Computed values

| Formula | Symmetry | Case | Method | Result |
|---|---|---|---|---|
| Ag4Hg3Sn2Se9 | P1 | (10-1) surface | r2SCAN+rVV10 | surface semilocal electron affinity 4.89 eV; surface semilocal ionisation energy 5.28 eV |
| Cs2GeS4 | C2/m | - | r2SCAN and r2SCAN+rVV10 | highest polar longitudinal frequency 476 cm-1 |